Crystal, Symmetry, Theory, Remark, Result
Ag5TeS6, C2/m, r2SCAN, elastically unstable, elastic constant C11 80.5 GPa; elastic constant C12 52.2 GPa; elastic constant C13 49.3 GPa; elastic constant C22 111 GPa; elastic constant C23 59.7 GPa; elastic constant C33 95.1 GPa
Bi6GaNb3O18, P1, r2SCAN, -, elastic constant C11 173 GPa; elastic constant C12 12.9 GPa; elastic constant C13 67.7 GPa; elastic constant C22 142 GPa; elastic constant C23 50.9 GPa; elastic constant C33 114 GPa
La2Pd3GaSi4, P-4m2, r2SCAN, -, elastic constant C11 189 GPa; elastic constant C12 70.1 GPa; elastic constant C13 97.3 GPa; elastic constant C33 173 GPa; elastic constant C44 57.6 GPa; elastic constant C66 41.6 GPa
Tl2Mn(SO4)2·6H2O, P21/c, r2SCAN+U+rVV10, -, elastic constant C11 39.1 GPa; elastic constant C12 24.2 GPa; elastic constant C13 27.1 GPa; elastic constant C22 51.1 GPa; elastic constant C23 18.4 GPa; elastic constant C33 49.0 GPa
YNiZn2, Cmcm, r2SCAN, -, elastic constant C44 38.1 GPa; elastic constant C55 74.3 GPa; elastic constant C66 32.8 GPa
HfRuSi, Ima2, r2SCAN, -, elastic constant C44 122 GPa; elastic constant C55 135 GPa; elastic constant C66 140 GPa
La2Ag2O2TeSe, P4mm, r2SCAN, -, elastic constant C11 138 GPa; elastic constant C12 49.8 GPa; elastic constant C13 48.8 GPa; elastic constant C33 84.3 GPa; elastic constant C44 31.4 GPa; elastic constant C66 43.3 GPa
HoZn2, Imma, r2SCAN, -, elastic constant C11 162 GPa; elastic constant C12 36.1 GPa; elastic constant C13 49.9 GPa; elastic constant C22 130 GPa; elastic constant C23 51.8 GPa; elastic constant C33 120 GPa
Ca3Cu2Zn4, C2/m, r2SCAN, -, elastic constant C11 66.8 GPa; elastic constant C12 43.5 GPa; elastic constant C13 32.6 GPa; elastic constant C22 92.6 GPa; elastic constant C23 41.2 GPa; elastic constant C33 77.4 GPa
ScTiMo2C3, Cm, r2SCAN, -, elastic constant C44 117 GPa; elastic constant C55 88.1 GPa; elastic constant C66 127 GPa; elastic constant C15 -24.0 GPa; elastic constant C25 -15.4 GPa; elastic constant C35 -20.4 GPa
HfSiS, P4/nmm, r2SCAN, -, elastic constant C11 279 GPa; elastic constant C12 76.0 GPa; elastic constant C13 86.2 GPa; elastic constant C33 212 GPa; elastic constant C44 98.9 GPa; elastic constant C66 133 GPa
ScMoGe, Pnma, r2SCAN, -, elastic constant C11 241 GPa; elastic constant C12 109 GPa; elastic constant C13 79.7 GPa; elastic constant C22 187 GPa; elastic constant C23 97.2 GPa; elastic constant C33 294 GPa
TiPTe, Immm, r2SCAN, -, elastic constant C44 42.1 GPa; elastic constant C55 98.8 GPa; elastic constant C66 49.6 GPa
HfSnAs2, P-6m2, r2SCAN, -, elastic constant C11 117 GPa; elastic constant C12 35.2 GPa; elastic constant C13 31.7 GPa; elastic constant C33 129 GPa; elastic constant C44 44.6 GPa
K2SnBr4, P21212, r2SCAN+rVV10, -, elastic constant C11 30.1 GPa; elastic constant C12 11.9 GPa; elastic constant C13 12.2 GPa; elastic constant C22 21.8 GPa; elastic constant C23 11.9 GPa; elastic constant C33 19.6 GPa
La2RhCu3, Pmm2, r2SCAN, -, elastic constant C11 93.7 GPa; elastic constant C12 56.8 GPa; elastic constant C13 57.4 GPa; elastic constant C22 112 GPa; elastic constant C23 93.3 GPa; elastic constant C33 123 GPa